[DFT (PBEsol)] RuPt5 (Amm2, no. 38): volume of the unit cell (Z = 2) = 177.9 Å³
[AM05] GeO2 (germanium dioxide) (I41/amd, no. 141): volume of the unit cell = 126.1 Å³, number of atoms in the cell = 12, volume per atom = 10.51 Å³
[vdW-DF3-opt2] ScAsO4 (scandium arsenate) (Cmmm, no. 65): volume of the unit cell = 130.2 Å³, number of atoms in the cell = 12, volume per atom = 10.85 Å³
[DFT (PBEsol)] Nb2MoRu4Ag (P4/mmm): volume of the unit cell = 120.5 Å³, number of atoms in the cell = 8
[DFT (r2SCAN)] Mg3W2N6 (C2/m, no. 12): volume of the unit cell (Z = 2) = 236.7 Å³
[r2SCAN+rVV10] RbTl2VBr8 (P2/m): volume of the unit cell (12 atoms) = 384.8 Å³
[r2SCAN+D3(BJ)] Sn3PtS4Se4 (P3m1, no. 156): volume of the unit cell (Z = 1) = 279.8 Å³
[hybrid DFT (HSE06)] Y4CuTe3 (R-3m, no. 166): volume of the unit cell (hexagonal axes, 24 atoms) = 665.8 Å³, volume per atom = 27.74 Å³
[DFT (PBE)] MgZn3O4 (Amm2, no. 38): volume of the unit cell = 206.4 Å³, number of formula units Z = 2
[PET-OMAD-S (machine-learned potential)] Ga2CS (P3m1): volume of the unit cell (4 atoms) = 63.24 Å³
[hybrid DFT (HSE06)] OsSi2 (osmium disilicide) (Fm-3m, no. 225): volume of the unit cell (Z = 4) = 181.3 Å³
[DFT (r2SCAN)] Sc2PSe (R-3m): volume of the unit cell (hexagonal axes, Z = 3) = 235.2 Å³